DFT results

K₂CdSb₂ (space group C2/m, No. 12)
functional: r²SCAN+rVV10
total solar absorptance of an opaque surface: 65 %
VLT (10 nm film): 42 %
width of the photon-energy range with hyperbolic dispersion: 0.00 eV
⟨ε2^inter⟩ (800–2500 nm): 4.5

ThVB₄ (space group Cmmm, No. 65)
functional: DFT (r2SCAN)
total solar absorptance of an opaque surface: 52 %
VLT (10 nm film): 27 %
width of the photon-energy range with hyperbolic dispersion: 0.00 eV
⟨ε2^inter⟩ (800–2500 nm): 28